Computed values

* 51R-silicon carbide(01-12) slab, terminated by a half layer of Si2C2 over SiC (out of Si3C3), Si4C4 (out of Si5C5), Si3C2 (out of Si3C3) and Si2C2, from the bulk band edges: HSE06 hybrid DFT surface electron affinity 3.29 eV [measured: SiC (6H, P63mc): surface electron affinity = 3.3 eV]
* Cs2Te2(010) slab (Pbam), terminated by Cs over Te, from the bulk band edges: r2SCAN+rVV10 surface electron affinity 1.66 eV
* barium metatantalate(110) slab (Pbam), terminated by a half layer of Ba over O, from the bulk band edges: HSE06 hybrid DFT surface electron affinity 0.93 eV
* CuGaTeS(011) slab (I2_12_12_1), terminated by S over Ga, from the bulk band edges: r2SCAN meta-GGA surface electron affinity 4.56 eV
* CaNb2O3(PO4)2(100) slab (C2/c), terminated by a half layer of CaO over O, from the bulk band edges: HSE06 hybrid DFT surface electron affinity 3.20 eV
* Ca2PN3(021) slab (Cmce), terminated by Ca over N, Ca (out of CaN), N (out of CaN), P, N and Ca, from the bulk band edges: r2SCAN meta-GGA surface electron affinity -0.45 eV
* KZn(BH4)Cl2(100) slab (P2_1/m), terminated by a half layer of K over H and Cl, from the bulk band edges: HSE06 hybrid DFT surface electron affinity -0.05 eV
* CuGaTeSe (Cc), (110) surface, ending in Te over Ga, from the bulk band edges: HSE06 hybrid DFT surface electron affinity 3.94 eV
* In3GaSb4(210) slab (P-43m), terminated by a half layer of InGa over Sb, from the bulk band edges: r2SCAN+rVV10 surface electron affinity 4.42 eV
* silver triflate(10-11) slab (R-3), terminated by F over AgO, from the bulk band edges: HSE06 hybrid DFT surface electron affinity 2.89 eV
* KBiSeTe (R3m), (11-20) surface, 6.6 Å film: HISS+SOC surface electron affinity 3.73 eV
* Cu2GaAlSe4(101) slab (I-4), terminated by Cu over Se, Cu, Se and Al, from the bulk band edges: r2SCAN meta-GGA surface electron affinity 4.13 eV
* cesium diuranate(20-1) slab (C2/m), terminated by O over O and U, from the bulk band edges: r2SCAN meta-GGA surface electron affinity 2.94 eV
* SrAlB3O7 (Cmme), (010) surface, ending in B over O, from the bulk band edges: r2SCAN meta-GGA surface electron affinity 2.36 eV
* MnVF5(11-2) slab (C2/c), terminated by 2 F over F, from the bulk band edges: HSE06 hybrid DFT surface electron affinity 3.92 eV
* C6H6CuN8O4 (P21/c), (10-2) surface, ending in half a plane of H over half a plane of H and CH, from the bulk band edges: HSE06 hybrid DFT surface electron affinity 2.80 eV
* Ba2Se3 (P-1), (010) surface, 9.8 Å film: DFT (PBEsol) surface electron affinity 2.03 eV
* Gd3YO6(14-50) slab (R-3), terminated by O (out of GdO) over O, Gd (out of GdO) and Gd4Y2O8, from the bulk band edges: r2SCAN meta-GGA surface electron affinity 1.06 eV
* Ca4P2Te(110) slab (I-42d), terminated by a half layer of Ca over P, Ca, Te, Ca, P, 2 Ca and P, from the bulk band edges: HSE06 hybrid DFT surface electron affinity 0.96 eV
* Sr4SnSe5 (I4), (130) surface, ending in Sr4SnSe5 over Sr4SnSe5, from the bulk band edges: HSE06 hybrid DFT surface electron affinity 1.87 eV
* Cu2Al2TeS3(001) slab (C2), terminated by S over Al, from the bulk band edges: r2SCAN meta-GGA surface electron affinity 4.10 eV
* BeCdSn2P4(101) slab (I-4), terminated by a half layer of Cd over P, from the bulk band edges: r2SCAN meta-GGA surface electron affinity 3.80 eV
* Mg2GeS4(201) slab (Pnma), terminated by S (out of 3 S) over a half layer of Mg, MgS, 2 S (out of 3 S) and Ge, from the bulk band edges: HSE06 hybrid DFT surface electron affinity 3.43 eV
* Ag2CrGaF8(010) slab (Cmmm), d_slab = 3.8 Å: HISS surface electron affinity 3.61 eV